Computed values

PET-MAD-S 1.6 (machine-learned potential) gives SrYIr4 (space group F-43m, No. 216) a cell volume of 441.6 Å³ and a number of atoms in the cell of 24.
HSE06 gives CsBrO3 (space group R3m, No. 160) a unit cell volume (hexagonal axes) of 319.6 Å³ and a number of formula units Z of 3.
r2SCAN gives Ti3MoZn (space group Cmcm) a conventional cell volume (Z = 4) of 315.4 Å³ and a volume per atom of 15.77 Å³.
r2SCAN gives MgCdSe2 (space group I-42d, No. 122) a conventional cell volume of 439.8 Å³ and a number of formula units Z of 4.
HSE06 gives Ti2PtSi2 (space group P4/mbm, No. 127) a cell volume V (10 atoms) of 145.3 Å³.
r2SCAN+U gives MnTe2 (space group P-3m1, No. 164) a cell volume of 84.12 Å³ and a number of atoms in the cell of 3.
r2SCAN gives TbPt2Cu3 (space group P6/mmm, No. 191) a unit cell volume of 95.64 Å³ and a number of atoms in the cell of 6.
SevenNet-0 (machine-learned potential) predicts that Sr5Bi2OTe (space group P4/mmm, No. 123) has a unit-cell volume of 305.2 Å³, a number of atoms in the cell of 9 and a volume per atom of 33.92 Å³.
vdW-DF-cx gives In5N2P3 (space group Imm2, No. 44) a volume of the conventional unit cell of 431.4 Å³ and a number of formula units Z of 2.
r2SCAN gives LiNbO3-type TiMnO3 a unit cell volume (hexagonal axes) of 320.3 Å³ and a number of formula units Z of 6.
PBE gives TiMoRu3Co3 (space group Pm, No. 6) a unit cell volume of 103.5 Å³ and a number of atoms in the cell of 8.
PBEsol gives BaSrZr2O6 (space group Amm2, No. 38) a unit cell volume (20 atoms) of 287.8 Å³.
OFR2 gives LaHgPb (space group P63mc) a cell volume V of 168.6 Å³, a number of formula units Z of 2 and a volume per atom of 28.10 Å³.
rVV10 predicts that SnHfMoS6 (space group P3m1, No. 156) has a unit-cell volume (Z = 1) of 194.0 Å³.
MACE-MPA-0 (machine-learned potential) predicts that TaTiN (space group P4/nmm) has a cell volume V of 76.39 Å³ and a number of atoms in the cell of 6.
mBEEF gives MgNi2Al (space group P4/mmm, No. 123) a unit-cell volume (4 atoms) of 50.26 Å³.
r2SCAN gives YZn5 (space group P6/mmm) a cell volume V of 99.24 Å³ and a number of formula units Z of 1.
r2SCAN+rVV10 predicts that NbGaGe (space group Fdd2, No. 43) has a conventional cell volume (24 atoms) of 387.1 Å³.
rigid-ion Morse (force field) gives Sr2GeO4 (space group P2_1/m, No. 11) a cell volume V (14 atoms) of 235.0 Å³.
MACE-MPA-0 (machine-learned potential) predicts that InGa2AlP3N (space group Pm, No. 6) has a volume of the unit cell of 154.8 Å³ and a number of atoms in the cell of 8.
r2SCAN predicts that CuAu-ordered InGaP2 has a conventional cell volume of 91.47 Å³ and a number of formula units Z of 1.
r2SCAN+rVV10 predicts that KW3Te3 (space group Pnma, No. 62) has a unit cell volume (Z = 4) of 784.3 Å³ and a volume per atom of 28.01 Å³.
MACE-MPA-0+D3(BJ) (machine-learned potential) predicts that CsRbNa2S2 (space group P4mm) has a cell volume V (6 atoms) of 169.9 Å³.
PBEsol gives Ir4CuAl3 (space group Fmmm, No. 69) a volume of the conventional unit cell of 422.0 Å³ and a number of atoms in the cell of 32.